| crystal | symmetry | functional | result |
|---|---|---|---|
| VAlCs<sub>2</sub>Te<sub>4</sub> | C2, No. 5 | DFT (PBEsol) | cell volume V 623.7 Å³; number of formula units Z 2; volume per atom 38.98 Å³ |
| Ru<sub>2</sub>Sc<sub>3</sub>Al | P4/mmm, No. 123 | PET-OMat-S (machine-learned potential) | cell volume V (Z = 1) 105.7 Å³; volume per atom 17.61 Å³ |
| TiHf<sub>5</sub> | Imm2, No. 44 | r2SCAN meta-GGA | cell volume V 255.6 Å³; number of atoms in the cell 12; volume per atom 21.30 Å³ |
| ordered PbS<sub>0.5</sub>Se<sub>0.25</sub>Te<sub>0.25</sub> | C2/m, No. 12 | r2SCAN meta-GGA | cell volume V 468.2 Å³; number of atoms in the cell 16 |
| BiAgAsI | R3m, No. 160 | PET-OMat-S (machine-learned potential) | cell volume V (hexagonal axes) 348.5 Å³; number of atoms in the cell 12 |
| InSrRbP<sub>2</sub> | P-4m2, No. 115 | DFT (PBEsol) | cell volume V 179.2 Å³; number of atoms in the cell 5 |
| AuSbAs | P3m1 | DFT-LDA | cell volume V 63.23 Å³; number of formula units Z 1 |
| LiTaO3 | Pnma | MACE-MPA-0 (machine-learned potential) | cell volume V 218.1 Å³; number of formula units Z 4 |
| ErFe2B2 | I4/mmm | DFT (PBE) | cell volume V 119.6 Å³; number of formula units Z 2 |
| CuAsTe | Pmn2<sub>1</sub>, No. 31 | SG4 | cell volume V (6 atoms) 122.1 Å³; volume per atom 20.35 Å³ |
| GaAl3P3As | R3m | LAK | cell volume V (hexagonal axes, 24 atoms) 515.8 Å³ |
| FeSi-type OsSi | P2<sub>1</sub>3, No. 198 | PET-OMat (a learned potential that was trained on PBE), at its own relaxed structure and not DFT's | cell volume V 110.2 Å³; number of atoms in the cell 8 |